{"compound": "IrIn₄S", "space_group": "#74", "method": "r2SCAN meta-GGA", "electrons per atom (filled shells, S 3p)": 4.6, "band centre from the Fermi level (filled shells, S 3p) [eV]": -4.06}